First-principles data

- ordered Hf0.25Zr0.75B (#8): r2SCAN meta-GGA unit cell volume (16 atoms) 214.4 Å³
- V3Mo2 (#166): r2SCAN meta-GGA unit cell volume (hexagonal axes) 211.8 Å³, number of formula units Z 3, volume per atom 14.12 Å³
- ordered Ba0.5Sr0.5TiO3 (#225): LAK unit cell volume 510.6 Å³, number of atoms in the cell 40, volume per atom 12.76 Å³
- Li2PbSnS2Se2 (#5): PET-OMat-S (machine-learned potential) unit cell volume 396.0 Å³, number of formula units Z 2
- UPd2Ga3 (P6/mmm): DFT (PBEsol) (remark: not the ground state) unit cell volume (6 atoms) 101.5 Å³, volume per atom 16.92 Å³
- LuOCl (#59): r2SCAN+D4 unit cell volume 125.0 Å³, number of atoms in the cell 6
- Ca2Rh2Al (#71): r2SCAN meta-GGA unit cell volume (10 atoms) 203.9 Å³
- Lu2WO6 (#13): r2SCAN meta-GGA unit cell volume 429.1 Å³, number of formula units Z 4
- Yb2PdAuSb2 (#115): HSEsol unit cell volume (6 atoms) 145.4 Å³
- PtCuAl6 (#123): PET-OMat-S (machine-learned potential) unit cell volume (Z = 1) 122.2 Å³
- LiBiMg7Sn3O16 (#1): r2SCAN meta-GGA unit cell volume 327.0 Å³, number of atoms in the cell 28
- TiMn (Pm-3m): r2SCAN meta-GGA unit cell volume 27.78 Å³, number of formula units Z 1
- SrLa2AlO (P4/mmm): MACE-MPA-0 (machine-learned potential) unit cell volume (Z = 1) 128.6 Å³
- CsYZnSe3 (Cmcm): PBE0 unit cell volume 739.2 Å³, number of atoms in the cell 24
- ordered CdS0.25Se0.5Te0.25 (#156): SevenNet-0 (machine-learned potential) unit cell volume 244.0 Å³, number of atoms in the cell 8
- monoclinic fergusonite LuNbO4: PET-MAD-S 1.6 (machine-learned potential) unit cell volume (24 atoms) 283.2 Å³
- HfRhGe (#189): r2SCAN meta-GGA unit cell volume 146.2 Å³, number of formula units Z 3, volume per atom 16.25 Å³
- AgSnF6 (#2): r2SCAN meta-GGA unit cell volume (Z = 1) 117.2 Å³
- YTa2Ni9 (#166): r2SCAN meta-GGA unit cell volume (hexagonal axes, 36 atoms) 460.1 Å³
- Sc2SiSe (R-3m): r2SCAN meta-GGA unit cell volume (hexagonal axes, Z = 3) 247.8 Å³
- NaScZrO4 (Pmc21): r2SCAN meta-GGA unit cell volume 341.0 Å³, number of formula units Z 4, volume per atom 12.18 Å³
- ThMn2Ga2 (#139): r2SCAN meta-GGA unit cell volume 192.1 Å³, number of formula units Z 2
- Ba2RuH6 (#225): HSE06 hybrid DFT unit cell volume (Z = 4) 514.1 Å³
- HfInGa2 (P4/mmm): r2SCAN meta-GGA unit cell volume 149.3 Å³, number of formula units Z 2
- La2H2ICl3 (P3m1): r2SCAN+rVV10 unit cell volume (Z = 1) 194.9 Å³
- YGe2 (#141): PET-OMat-S (machine-learned potential) unit cell volume (Z = 4) 264.1 Å³, volume per atom 22.01 Å³
- NbTiSi (#189): PET-OMat-S (machine-learned potential) unit cell volume (9 atoms) 144.0 Å³
- half-Heusler TiPtSn: CHGNet 0.3.0 (machine-learned potential) unit cell volume (12 atoms) 240.3 Å³
- GeSi2C2Sn (#156): MACE-MPA-0 (machine-learned potential) unit cell volume 94.77 Å³, number of formula units Z 1
- wurtzite InAs (#186): DFT-LDA unit cell volume 109.0 Å³, number of atoms in the cell 4
- Rh2Ga (I4/mmm): r2SCAN meta-GGA unit cell volume 82.20 Å³, number of formula units Z 2, volume per atom 13.70 Å³
- rutile-type TaO2: DFT-LDA unit cell volume (6 atoms) 68.93 Å³, volume per atom 11.49 Å³